Calculated properties

PtP2O6 (Pmna), N on O's site, site 4g at 0.25 0.35 0.25 by r2SCAN with HSE06 band edges (remark: further charges may be stable) -> number of singly occupied orbitals in the 0 charge state 1, number of singly occupied orbitals in the -1 charge state 0.00